formula & space group & method & result \\
\hline
ErK$_3$S$_6$Sm$_2$ & C2/m & r2SCAN+rVV10 & m$_e$* 0.56 m_e \\
Hf$_5$MgZn$_6$ & Immm & DFT-r2SCAN & ΔH$_f$ -0.20 eV per atom \\